Simulation summary

With PET-MAD corrected by r2SCAN, by classical dynamics, we obtain for Rb3PdF5 [P4/mbm] (remark: an upper limit) a log₁₀ F tracer diffusivity (or upper bound) in the defect-free crystal at 800 K from MD with a DFT-corrected potential of -8.48 cm²/s and a log F-ion conductivity (or upper bound) of the defect-free crystal at 800 K of -3.71 log₁₀ of S/cm.